First-principles data

r²SCAN and HSE06 gives Mo₃Gd₂O₁₂ (P4̄2₁m) an electronic permittivity of 3.13, an ionic permittivity of 5.24, a refractive index of 1.77, a birefringence of 0.046, a reflectance below the gap of 0.077 and an electronic polarisability of 29.3 Å³ per formula unit. When Mo3Gd2O12 (phase not stated) is measured, the refractive index is 1.9102 (at 532.1 nm, greatest principal value). revPBE predicts that wurtzite ZnO (P6₃mc) has an electronic permittivity of 5.16. Measurements on it find an electronic permittivity of 3.7 (wurtzite, 298 K). r2SCAN gives Be₃ZnTe₄ (P4̄3m) an electronic permittivity of 7.11, an ionic permittivity of 1.72, a refractive index of 2.67, a birefringence of 0.000, a reflectance below the gap of 0.207 and an electronic polarisability of 30.9 Å³ per formula unit. HSE06 predicts that Co₃Rb₂S₄ (Ibam) has an electronic permittivity of 4.88, a refractive index of 2.21, a birefringence of 0.352, a reflectance below the gap of 0.142 and an electronic polarisability of 27.6 Å³ per formula unit. HSE06 gives Ag₂VO₈P₂ (P2₁/c) an electronic permittivity of 3.34, a refractive index of 1.83, a birefringence of 0.057, a reflectance below the gap of 0.086 and an electronic polarisability of 17.1 Å³ per formula unit. HSE06 predicts that Ba3AgBiO6 (R-3c) has an electronic permittivity of 4.06, a refractive index of 2.02, a birefringence of 0.082, a reflectance below the gap of 0.113 and an electronic polarisability of 23.2 Å³ per formula unit. HSE06 gives O₂SnF₅ (C2) an electronic permittivity of 2.57, a refractive index of 1.60, a birefringence of 0.312, a reflectance below the gap of 0.054 and an electronic polarisability of 8.87 Å³ per formula unit. r²SCAN and r²SCAN+rVV10 predicts that GaCuTeSe (I2₁2₁2₁) has an electronic permittivity of 10.7, an ionic permittivity of 2.16, a refractive index of 3.28, a birefringence of 0.037, a reflectance below the gap of 0.284 and an electronic polarisability of 17.6 Å³ per formula unit. HSE06 predicts that Pb₃P₂O₈ (C2/c) has an electronic permittivity of 3.63, a refractive index of 1.91, a birefringence of 0.059, a reflectance below the gap of 0.097 and an electronic polarisability of 22.1 Å³ per formula unit. Experimentally, it has a refractive index of 1.97. PBEsol+U predicts that RuHfSr₂O₆ (I4/m) has an electronic permittivity of 6.51, an ionic permittivity of 17.9, a refractive index of 2.55, a birefringence of 0.062, a reflectance below the gap of 0.191 and an electronic polarisability of 19.7 Å³ per formula unit. r²SCAN and r²SCAN+rVV10 predicts that In4SeS3 (Pmn21) has an electronic permittivity of 6.54, an ionic permittivity of 5.11, a refractive index of 2.56, a birefringence of 0.132, a reflectance below the gap of 0.192 and an electronic polarisability of 37.4 Å³ per formula unit. HSE06 predicts that BiAg₃S₃ (R3c) has an electronic permittivity of 7.72, a refractive index of 2.78, a birefringence of 0.102, a reflectance below the gap of 0.221 and an electronic polarisability of 26.4 Å³ per formula unit. HSE06 predicts that VMg₂N₃ (Cmc2₁) has an electronic permittivity of 5.39, a refractive index of 2.32, a birefringence of 0.089, a reflectance below the gap of 0.158 and an electronic polarisability of 10.2 Å³ per formula unit. HSE06 predicts that GdKGeS₄ (P2₁) has an electronic permittivity of 4.43, a refractive index of 2.10, a birefringence of 0.274, a reflectance below the gap of 0.127 and an electronic polarisability of 22.3 Å³ per formula unit. HSE06 predicts that Tb2Te4O11 (C2/c) has an electronic permittivity of 4.19, a refractive index of 2.05, a birefringence of 0.270, a reflectance below the gap of 0.118 and an electronic polarisability of 30.6 Å³ per formula unit. r²SCAN and r²SCAN+rVV10 predicts that MgMoTeO6 (P21212) has an electronic permittivity of 4.23, an ionic permittivity of 10.1, a refractive index of 2.06, a birefringence of 0.312, a reflectance below the gap of 0.119 and an electronic polarisability of 14.4 Å³ per formula unit.